Simulation summary

Crystal; Space group; System; Theory; Remark; Result
Cd1 La8 Sn5; #82; -; ab initio molecular dynamics (r2SCAN+rVV10, at a learned potential's melting point); -; "enthalpy of fusion from ab initio molecular dynamics 203 kJ/mol; volume change on melting -1.4 %; solid-phase volume Vs at the calculated Tm (AIMD) 34.97 Å3/atom; AIMD liquid density at the calculated melting point 6.25 g/cc; AIMD mean atomic diffusivity in the liquid at the calculated Tm 0.3 10⁻⁵ cm²/s; AIMD density of states at the Fermi level of the liquid at the calculated melting point 0.91 per eV and atom"
Ni5 Sc4 Y1; #123; -; r2SCAN; -; "energy above the convex hull 19 meV/atom; cohesive energy Ec 4.78 eV per atom; Fermi-level density of states 0.58 per eV per atom; unrenormalised electronic heat capacity coefficient 13.6 mJ/(mol K²); density 5.75 g/cc"
La3Ni2Cu3; Cmcm; -; r2SCAN; -; "energy above the convex hull 7 meV/atom; cohesive energy Ec 4.32 eV per atom; Fermi-level density of states 0.67 per eV per atom; unrenormalised electronic heat capacity coefficient 12.64 mJ/(mol K²); density 7.11 g/cc"
Ca1 Sc4 Se5; #12; -; r2SCAN; -; "energy above the convex hull 46 meV/atom; cohesive energy Ec 4.97 eV per atom; Fermi-level density of states 0.48 per eV per atom; unrenormalised electronic heat capacity coefficient 11.3 mJ/(mol K²); density 4.78 g/cc"
Er1 Si1 Ti1; #129; +2.4% biaxial strain in the (110) plane; PBEsol+DMFT; -; electronic specific heat coefficient 7.359 mJ/(mol K²)
Ge1 Ni1 Yb1; #62; -; r2SCAN; -; "energy above the convex hull 0.0 meV/atom; cohesive energy Ec 4.22 eV per atom; Fermi-level density of states 1.08 per eV per atom; unrenormalised electronic heat capacity coefficient 7.65 mJ/(mol K²); density 9.81 g/cc; formation enthalpy with spin-orbit coupling -0.726 eV per atom"
Ni3Sn with Zn on 4 of 18 Ni sites and Bi on 1 of 6 Sn sites; -; -; r2SCAN; it fails the test of stability; "(V_compound − V_elements)/V_elements -15.0 %; formation energy relative to the pure elements -0.1008 eV/atom; decomposition energy (compound minus competing phases) 0.12 eV/atom"
CuNb2Sb3; P-4m2; +1.5% uniaxial strain along [001]; PBEsol+DMFT; -; electronic specific heat coefficient 11.052 mJ/(mol K²)